Crystal  Space group  Functional  Result
Zn4S3Te  Cm  LDA  volume of the conventional unit cell 337.0 Å³; number of formula units Z 2
BaKNbO6Pb  F-43m, no. 216  PBEsol  volume of the conventional unit cell (40 atoms) 566.4 Å³